ZrNbW2N2 [Amm2] was studied in r²SCAN, where its volume of the unit cell equals 162.4 Å³ and its number of atoms in the cell equals 12. Within HSE, Cd2Pb3SnS6 [P3m1] is found to have a volume of the unit cell of 288.1 Å³ and a number of atoms in the cell of 12.